Simulation summary

| Formula | Symmetry | Case | Method | Sommerfeld coefficient γ [mJ/(mol K²)] |
|---|---|---|---|---|
| CoCu5 | P4/mmm | - | PBEsol+DMFT | 31.380 |
| zirconium molybdenum silicide (ZrMoSi) | Pnma, no. 62 | (1 0 0) surface plane, 3.5 Å film | PBEsol+DMFT | 8.145 |
| HfMnSb | P4/nmm | on the lattice of TiMnSb | PBEsol+DMFT | 5.721 |
| molybdenum silicide (Mo2Si) | I4/mcm, no. 140 | - | PBEsol+DMFT | 5.976 |
| tungsten hafnium molybdenum oxide (WHfMoO6) | P312, no. 149 | - | PBEsol+DMFT | 33.264 |
| TiTaNbAl5 | P4/mmm | - | PBEsol+DMFT | 7.024 |
| Hf-Ta-Mn compound Hf3TaMn4 | P4/mmm, no. 123 | - | PBEsol+DMFT | 23.120 |
| Ru4Al3Ge | P4/mmm | - | PBEsol+DMFT | 15.704 |